Calculated properties

barium manganese fluoride (#36) | r²SCAN+U | conventional cell volume (Z = 4) 382.6 Å³
3R-tantalum(IV) sulfide (#160) | r²SCAN+D3(BJ) | conventional cell volume (hexagonal axes, 9 atoms) 174.7 Å³ | volume per atom 19.41 Å³
TlCuZn10S12 (#143) | r²SCANh | conventional cell volume 480.0 Å³ | number of atoms in the cell 24 | volume per atom 20.00 Å³
TaNbSiC3 (#156) | HSE06 hybrid DFT | conventional cell volume (Z = 1) 76.58 Å³
LaRu2Ge2 (I4/mmm) | r2SCAN meta-GGA | conventional cell volume (10 atoms) 188.2 Å³ | volume per atom 18.82 Å³
LiH5TeO6 (#1) | DFT (PBE) | conventional cell volume 123.4 Å³ | number of formula units Z 1
Ge2Si (P-3m1) | DFT (PBE) | conventional cell volume 136.1 Å³ | number of atoms in the cell 6
Ga3BP4 (#215) | DFT (PBEsol) | conventional cell volume (8 atoms) 141.8 Å³ | volume per atom 17.73 Å³
Pb (Fm-3m) | DFT (PBE) | conventional cell volume (4 atoms) 129.0 Å³ | volume per atom 32.25 Å³
Mg5Zr (P4/mmm) | r2SCAN meta-GGA | conventional cell volume (6 atoms) 133.8 Å³
GeSi7 (Pmm2) | r2SCAN meta-GGA | conventional cell volume 163.6 Å³ | number of atoms in the cell 8
Mg2CdSn2S5 (R3m) | SevenNet-0 (machine-learned potential) | conventional cell volume (hexagonal axes) 632.7 Å³ | number of formula units Z 3